Rb3Co2Cl8 [R-3m]; r2SCAN+U+rVV10; states at the Fermi level per eV per atom of its element (Co 3d): 2.15; states at the Fermi level per eV per atom of its element (Cl 3p): 0.37